Experimental results

PtSn2 (fluorite type (C1), Fm-3m, 12 atoms per cell, 298 K) | experimental | unit-cell volume 265.8 Å³
YVO4 (zircon, I41/amd, Z = 4, single crystal) | experimental | unit-cell volume 320.1 Å³